We ran PBEsol on Hf5In(10-10) [P-62m] (18.8 Å thick film) and found that its density of states within about 0.2 eV of the Fermi energy is 1.004 states/eV per atom.

We ran r2SCAN on PdSi4 [Ccce] (remark: doubtful) and found that its density of states within about 0.2 eV of the Fermi energy is 0.163 states/eV per atom.

When Zr2GaS4 [P2/m] is calculated with SG4, the density of states within about 0.2 eV of the Fermi energy is 0.310 states/eV per atom.

We ran PBEsol on Ni6Ge2Si [P-62m] and found that its density of states within about 0.2 eV of the Fermi energy is 0.319 states/eV per atom.

We ran optB86b-vdW on Fe6ZrGe4(0001) [R-3m] (19.7 Å thick film) (remark: not the ground state) and found that its density of states within about 0.2 eV of the Fermi energy is 1.065 states/eV per atom, its spin polarization around the Fermi energy is -14.26 % and its largest local spin magnetic moment μ_spin is 2.314 μB.

We ran HSE12s on CrRh2Co [I4/mmm] and found that its density of states within about 0.2 eV of the Fermi energy is 0.509 states/eV per atom, its spin polarization around the Fermi energy is 28.20 % and its largest local spin magnetic moment μ_spin is 3.502 μB.

When TaW2Mo [F-43m] is calculated with HISS+SOC, the density of states within about 0.2 eV of the Fermi energy is 0.264 states/eV per atom and the mean magnitude of the group velocity on the Fermi surface is 8.867 10⁵ m/s.

When Ba4Ag [Pm-3m] is calculated with LDA, the density of states within about 0.2 eV of the Fermi energy is 1.068 states/eV per atom.